Ag2CuRhF6 in P21/c / DFT-r2SCAN / hole mass (at 6° from the normal to the ab plane): 1.9 m_e / hole mass (at 6° from a): 3.2 m_e / hole mass (along b): 3.5 m_e
CdH3SI3 in Pm / r2SCAN+rVV10 / hole mass (along c): 1.2 m_e / hole mass (along b): 1.3 m_e / hole mass (normal to the bc plane): 37 m_e